Calculated properties

| Crystal | Space group | Functional | Volume [Å³/atom] |
|---|---|---|---|
| Hf2Nb3RuN6 | Amm2 | PBEsol | 10.8 |